First-principles data

* CdAlInSe4 (I-4): PET-OMAD-S (machine-learned potential) linear CTE α$_{avg}$ (300 K) 9.513 10⁻⁶/K, Grüneisen coefficient at a temperature of 300 K 0.622, C$_{p}$ at room temperature 165.27 J/(mol K), entropy at 298.15 K 268.59 J/(mol K)
* CaPb3 (Pm-3m): DFT (PBEsol) linear CTE α$_{avg}$ (300 K) 20.93 10⁻⁶/K, Grüneisen coefficient at a temperature of 300 K 1.908, C$_{p}$ at room temperature 103.00 J/(mol K), entropy at 298.15 K 209.08 J/(mol K)